Simulation summary

HSE06 run on Ba2LaNbO6 (#148) finished: conventional cell volume (hexagonal axes, 30 atoms) = 481.6 Å³